First-principles data

Compound; Symmetry; Functional; Result
Cu₂HgS₄Sn; I4̄, no. 82; GGA-PBEsol; "unit cell volume (16 atoms) 333.1 Å³; volume per atom 20.82 Å³"
ordered CsI₀.₂₅Cl₀.₇₅; Im3̄m, no. 229; r²SCAN+rVV10; "conventional cell volume 606.1 Å³; number of atoms in the cell 16"
BiInO₆Sr₂; P2₁/c, no. 14; r²SCAN+rVV10; "conventional cell volume 281.8 Å³; number of atoms in the cell 20; volume per atom 14.09 Å³"
AgGePH3Br3; Pc; HSE; unit cell volume (Z = 2) 471.4 Å³
Hf3Co; Cmcm; r²SCAN; "conventional cell volume 306.9 Å³; number of formula units Z 4"
InIr₂Zr; P4/mmm, no. 123; MACE-MPA-0 (machine-learned potential); "unit cell volume (Z = 1) 69.22 Å³; volume per atom 17.31 Å³"
In5As3SO2; Pmm2; PET-OMat-S (machine-learned potential); cell volume (Z = 1) 300.7 Å³
YIr2Al9; I41/amd; r²SCAN; volume of the conventional unit cell (Z = 4) 783.4 Å³
Cr₂KSe₄; P2/m, no. 10; r²SCAN+rVV10; "unit-cell volume (Z = 1) 175.6 Å³; volume per atom 25.08 Å³"
Ca₃Se₁₆Sn₇Sr₆; Pm3̄n, no. 223; r²SCAN+rVV10; "cell volume 1803 Å³; number of formula units Z 2"
AsSSe₂; P1, no. 1; r²SCAN; "unit cell volume 248.5 Å³; number of atoms in the cell 8"
CH4N2O; Pnma; DFT-LDA; "volume of the unit cell 235.8 Å³; number of formula units Z 4"
CsO₄RbRe; I4̄, no. 82; GGA-PBEsol; "volume of the unit cell 401.3 Å³; number of atoms in the cell 14"
Cu₃S₂Te₂Ti; Cmm2, no. 35; GGA-PBEsol; "unit-cell volume (16 atoms) 345.6 Å³; volume per atom 21.60 Å³"
GaInNSb; R3m, no. 160; GGA-PBE; "cell volume V (hexagonal axes) 269.2 Å³; number of atoms in the cell 12"
CsF₆TiTl; P3m1, no. 156; PET-OMat-S (machine-learned potential); "unit cell volume 180.1 Å³; number of atoms in the cell 9; volume per atom 20.01 Å³"